r²SCAN predicts that Mn6Pd7Al5 (P-62m) has a unit cell volume (Z = 1) of 267.7 Å³.

r2SCAN+rVV10 gives 1T-VSeS a unit cell volume of 57.21 Å³ and a number of formula units Z of 1.

PET-OMat-S (machine-learned potential) predicts that PtPdY₄N₄ (#65) has a unit cell volume of 303.5 Å³ and a number of formula units Z of 2.

PBE gives RhRuY₂B₄ (#11) a unit cell volume (Z = 2) of 201.1 Å³.

rVV10 predicts that C₆H₅N₃OS (#4) has a unit cell volume (Z = 2) of 326.4 Å³ and a volume per atom of 10.20 Å³.

PBEsol predicts that Ti3Ru3GeSi2 (P-62m) has a unit cell volume (9 atoms) of 128.8 Å³.

PET-OMat-S (machine-learned potential) gives In2ScAlO6 (R-3) a unit cell volume (hexagonal axes, 30 atoms) of 347.1 Å³.

PBEsol gives SnAuCd (#216) a unit cell volume (Z = 4) of 275.9 Å³.

mBEEF predicts that Y₄GaN₅ (#44) has a unit cell volume of 334.6 Å³ and a number of formula units Z of 2.

PBEsol gives RhPtCa₂Si₂ (#11) a unit cell volume of 231.8 Å³ and a number of formula units Z of 2.

rev-vdW-DF2 predicts that AuLaSb (#156) has a unit cell volume of 80.38 Å³ and a number of atoms in the cell of 3.

r²SCAN gives Al₈Ga₄PtPdY₂ (#139) a unit cell volume of 579.2 Å³ and a number of atoms in the cell of 32.

r²SCAN predicts that Be₆SiO₈ (#31) has a unit cell volume (30 atoms) of 228.6 Å³ and a volume per atom of 7.620 Å³.

r2SCAN+D3(BJ) predicts that AsSeBr (#11) has a unit cell volume of 159.9 Å³, a number of formula units Z of 2 and a volume per atom of 26.64 Å³.

r²SCAN gives Cu2SiSe3 (Cmc21) a unit cell volume of 496.6 Å³ and a number of atoms in the cell of 24.

r2SCAN+U gives MgCoO2 (P21/m) a unit cell volume (Z = 4) of 151.8 Å³.

PBE+U predicts that AgMn₂F₆ (#150) has a unit cell volume (Z = 3) of 370.4 Å³ and a volume per atom of 13.72 Å³.

PET-MAD (a learned potential that was trained on r2SCAN), at its own relaxed structure and not DFT's predicts that brucite magnesium dihydroxide (#164) has a unit cell volume of 40.00 Å³ and a number of formula units Z of 1.

HSE06 predicts that ZnCdMgS₃ (#8) has a unit cell volume (Z = 2) of 271.2 Å³.

PBE gives cubic iron trifluoride (#221) a unit cell volume (Z = 1) of 58.84 Å³.

PBEsol predicts that Cu₅Cr (#8) has a unit cell volume (12 atoms) of 139.9 Å³.

r²SCAN gives C5A3 (pentacalcium trialuminate) a unit cell volume (100 atoms) of 1272 Å³.

MACE-MPA-0 (machine-learned potential) predicts that NiSr₃ (#182) has a unit cell volume (8 atoms) of 330.3 Å³.

r²SCAN predicts that La6CuAg5 (Cmmm) has a unit cell volume (24 atoms) of 652.3 Å³ and a volume per atom of 27.18 Å³.